Calculated properties

At the DFT-r2SCAN level, SrPdSnGe2 (I4mm) shows a cell volume per atom of 22.6 Å^3/atom.
According to DFT (LDA), rock salt strontium monosulfide (under biaxial strain of +1.2% in the (001) plane) has a calculated E_gap of 2.19 eV. Measurements on unstrained SrS (Fm-3m) find a band gap of 4.1 eV (298 K).
According to r2SCAN+rVV10, K₃NaBe₂F₈ (P-3m1, no. 164) has a cell volume per atom of 13.4 Å^3/atom.
At the GLLB-SC level, rock salt strontium monoxide (under biaxial strain of +0.5% in the (111) plane) shows an electron band mass of 0.58 m_e. As measured, unstrained SrO (Fm-3m) has an electron mass of 0.77 m_e (polaron, Hall mobility).
According to DFT-HSE06, Sr₄Re₇O₂₈Cl (P2, no. 3) has a calculated E_gap of 4.04 eV.
According to DFT-r2SCAN, LuScSnI₂ (P2/m, no. 10) has a density ρ of 5.86 g/cm^3 and an atomisation energy per atom of 3.95 eV/atom.
At the r2SCAN+rVV10 level, TiBCl (P-3m1, no. 164) shows a lowest optical phonon frequency at Γ of 143 1/cm and a highest Γ-point phonon frequency without LO–TO splitting of 743 1/cm.
According to DFT (LDA), rhodium monoboride (P6₃/mmc, no. 194) has a TDDFT absorption depth at 30.4 nm of 12.8 nm, a TDDFT absorption depth at 58.4 nm of 6.0 nm, a TDDFT reflectance at 30.4 nm of 1.97 % and a TDDFT reflectance at 58.4 nm of 20.6 %.
According to DFT-r2SCAN, Nb₆PbSb (Pm-3, no. 200) has a formation energy from the elements of -0.17 eV/atom.
At the DFT-HSE06 level, Na₂CoScO₄ (P2/m, no. 10) shows a calculated direct band gap of 3.78 eV.
At the HSEsol level, Ruddlesden–Popper Cs₂SnI₂Cl₂ shows a net magnetic moment μ of 0.00 μB per atom.
At the HSE06@PBE level, rutile SnO2 (P42/mnm) (-2.4% biaxial strain in the (001) plane) shows a calculated lowest direct bandgap of 2.947 eV. Experiment gives unstrained SnO2 (rutile, P42/mnm) a band gap of 3.7 eV.